Simulation summary

crystal, symmetry, system, functional, remark, result
monoclinic In5AlAs2Sb4, "Pm, no. 6", "hafnium substitutional on indium (Hf_In) (site 1 of 5), site fraction 1/10", SCAN+rVV10, doubtful: it includes the strain energy of another functional's geometry, energy of substitution 1.05 eV
"O-Zr glass (33.3 at.% Zr, balance O)", -, "copper interstitial (Cu_i), site-to-site average", HSE, this method failed its lab check; a learned potential made the glass, acceptor ionization energy (0/-1) 4.05 eV; charge-state transition level (0/-1) under the CBM 1.15 eV; charge-state transition level (+1/-1) referenced to the VBM 4.28 eV; charge-state transition level (+1/-1) under the CBM 0.93 eV